Simulation summary

Mn3F8·12H2O (P-1) by r²SCAN+U+rVV10 → energy above hull 0.0 meV/atom, density 2.16 g/cm³
CoFe6Mn (R-3m) by r2SCAN → absorption of a small sphere in water (400 to 700 nm) 15 μm²/μm³, absorption of a small sphere in water (700 to 1350 nm) 5.7 μm²/μm³
ZnAgSr2 (Amm2) by r2SCAN → unscreened plasma energy of free electrons 3.93 eV, least unscreened plasma energy over polarisations 3.14 eV, lowest plasmon 4.27 eV, width of clear window above plasmon 0.00 eV, plasmonic quality −ε1/ε2 at 633 nm 1.0, sunlight absorbed by an opaque piece 29 %
Fe2Sc2GeSiC (Cm) by r2SCAN → mean Bader basin volume (Sc) 10.7 Å³, mean Bader basin volume (Fe) 12.4 Å³, mean Bader basin volume (Ge) 21.3 Å³, mean Bader basin volume (Si) 19.6 Å³, mean Bader basin volume (C) 13.5 Å³
CsTlPb (Cm) by r2SCAN → nearest neighbours (Pb–Pb) 3.15 Å, nearest neighbours (Tl–Pb) 3.23 Å, nearest neighbours (Cs–Tl) 3.90 Å, nearest neighbours (Cs–Pb) 3.97 Å
Zr2KSe4 (P21/m) by r²SCAN+rVV10 → formation energy -1.64 eV per atom
C4H10N4Se2 (P-1), P = 4 GPa by rVV10 → volume 8.9 Å³ per atom
ZnIrKH6 (P312) by r2SCAN → electrons per atom (filled shells, K 3p) 6.0, band centre from the valence band top (filled shells, K 3p) -13.11 eV, electrons per atom (filled shells, Ir 5d) 8.1, band centre from the valence band top (filled shells, Ir 5d) -1.69 eV, electrons per atom (filled shells, Zn 3d) 10, band centre from the valence band top (filled shells, Zn 3d) -5.52 eV